Bi2LuO4Br (space group No. 123)
functional: r²SCANh
unit cell volume: 135.9 Å³
number of formula units Z: 1
volume per atom: 16.99 Å³

ScPd6PbGe (space group P-6)
functional: HISS
cell volume: 147.8 Å³
number of formula units Z: 1
volume per atom: 16.43 Å³